Ra2InSb2F (space group P4_2/mcm, no. 132) by r²SCAN → volume of the unit cell (Z = 2) 422.0 Å³
CaZn2P2 (space group P-3m1, no. 164) by r2SCAN+rVV10 → unit cell volume (5 atoms) 93.95 Å³, volume per atom 18.79 Å³
Sr2HfZrP4 (space group Imma, no. 74) by MACE-MPA-0 (machine-learned potential) → unit cell volume 735.7 Å³, number of atoms in the cell 32
Bi12GeO20 (space group I23, no. 197) by vdW-DF3-opt2 → volume of the conventional unit cell 1053 Å³, number of atoms in the cell 66
Co4PtNi (space group Pmm2, no. 25) by BEEF-vdW → unit cell volume (6 atoms) 71.82 Å³
AuInTe2 (space group I-42d) by r²SCAN → cell volume (Z = 4) 533.7 Å³, volume per atom 33.36 Å³
SrCuMnSe3 (space group Cmcm, no. 63) by r²SCAN → unit cell volume (24 atoms) 524.6 Å³, volume per atom 21.86 Å³
platinum disulfide (PtS2) (space group Pnnm, no. 58) by mBEEF → unit cell volume 106.2 Å³, number of atoms in the cell 6, volume per atom 17.70 Å³